Calculated properties

Calculations on HgMgS2 (R3m, No. 160) with r2SCAN+rVV10 yield a conventional cell volume (hexagonal axes) of 260.2 Å³, a number of formula units Z of 3 and a volume per atom of 21.68 Å³.

Calculations on Zn2CdSe3 (Cc, No. 9) with r2SCAN+rVV10 yield a conventional cell volume of 581.8 Å³, a number of atoms in the cell of 24 and a volume per atom of 24.24 Å³.

With Stillinger-Weber (force field), we obtain for Cd6Se3TeS2 (Cm, No. 8) a conventional cell volume of 663.6 Å³ and a number of formula units Z of 2.

With mBEEF, we obtain for Na2BaSiSe4 (I-42m) a conventional cell volume of 455.7 Å³ and a number of formula units Z of 2.

Calculations on SnIn2ZnSr (I4mm, No. 107) with PBEsol yield a conventional cell volume (10 atoms) of 258.8 Å³ and a volume per atom of 25.88 Å³.

With MACE-MPA-0 (machine-learned potential), we obtain for Cr2Fe2C (P4/mmm) a conventional cell volume (5 atoms) of 53.19 Å³.

With BEEF-vdW, we obtain for Sn2ZnMgO6 (R3, No. 146) a conventional cell volume (hexagonal axes) of 358.0 Å³ and a number of formula units Z of 3.

Calculations on YNdBI2Br6 (C2, No. 5) with r2SCAN yield a conventional cell volume of 1855 Å³ and a number of formula units Z of 4.

Calculations on GaRuMn2N (P4/mmm, No. 123) with PET-OMat-S (machine-learned potential) yield a conventional cell volume of 57.91 Å³, a number of formula units Z of 1 and a volume per atom of 11.58 Å³.

With r2SCAN, we obtain for ZnCs2SiTe4 (C2, No. 5) a conventional cell volume (Z = 2) of 658.7 Å³.

Calculations on Zr2MnB4 (Immm) with r2SCAN+rVV10 yield a conventional cell volume of 156.8 Å³ and a number of atoms in the cell of 14.

With HSE06, we obtain for IrZrSr2O6 (C2/m, No. 12) a conventional cell volume (20 atoms) of 258.9 Å³.

With HSE06, we obtain for MgTbCsTe3 (Cmcm, No. 63) a conventional cell volume (Z = 4) of 928.3 Å³.

With MACE-MPA-0 (machine-learned potential), we obtain for HgTe (F-43m) a conventional cell volume (Z = 4) of 296.5 Å³.

Calculations on Ru4V3Ti (P4/mmm, No. 123) with HSE06 yield a conventional cell volume of 106.8 Å³ and a number of atoms in the cell of 8.

Calculations on Ti2NbMoO8 (C2/m, No. 12) with SevenNet-0 (machine-learned potential) yield a conventional cell volume of 278.6 Å³, a number of atoms in the cell of 24 and a volume per atom of 11.61 Å³.

Calculations on CaZrHf2O7 (C2) with PBEsol yield a conventional cell volume of 335.2 Å³, a number of formula units Z of 2 and a volume per atom of 15.23 Å³.

Calculations on Pb4SrS5 (R-3m, No. 166) with r2SCAN+rVV10 yield a conventional cell volume (hexagonal axes, Z = 3) of 795.0 Å³.

Calculations on Mn5B2Si (I4/mcm, No. 140) with PBE yield a conventional cell volume (32 atoms) of 317.8 Å³.

With r2SCAN, we obtain for Fe3Ir2Ga (Immm) a conventional cell volume (Z = 4) of 314.4 Å³.

With PBEsol, we obtain for AlNiPtRu (F-43m, No. 216) a conventional cell volume (16 atoms) of 213.2 Å³.

With PET-OMat-S (machine-learned potential), we obtain for MnB4 (Pnnm) a conventional cell volume (Z = 2) of 71.80 Å³.

With r2SCAN, we obtain for GaSc2N3 (P-6m2, No. 187) a conventional cell volume of 151.3 Å³, a number of formula units Z of 2 and a volume per atom of 12.61 Å³.

With PBE, we obtain for NbTl3Se4 (I-43m, No. 217) a conventional cell volume of 520.8 Å³ and a number of atoms in the cell of 16.

Calculations on CrRbKF6 (F-43m, No. 216) with MACE-MPA-0 (machine-learned potential) yield a conventional cell volume (36 atoms) of 677.1 Å³.

With LC-ωPBE, we obtain for ordered GaP0.25As0.75 (P-43m, No. 215) a conventional cell volume of 168.2 Å³, a number of atoms in the cell of 8 and a volume per atom of 21.03 Å³.

Calculations on lithium iron phosphate (LiFePO4) (Pnma, No. 62) with PBEsol yield a conventional cell volume (28 atoms) of 285.3 Å³.

Calculations on Fe4TeSeO12 (Cmmm) with PET-OMat-S (machine-learned potential) yield a conventional cell volume (36 atoms) of 389.9 Å³ and a volume per atom of 10.83 Å³.

With PBEsol, we obtain for Pt2ScMgSr (I-4m2, No. 119) a conventional cell volume (Z = 2) of 218.5 Å³ and a volume per atom of 21.85 Å³.

With r2SCAN, we obtain for C15 GdFe2 (Fd-3m) a conventional cell volume (24 atoms) of 402.5 Å³.

With r2SCAN, we obtain for TaPd4PtAu4 (Cmmm) a conventional cell volume of 322.6 Å³ and a number of formula units Z of 2.

Calculations on Co2ThH6 (P6/mmm, No. 191) with PBEsol yield a conventional cell volume (9 atoms) of 68.76 Å³.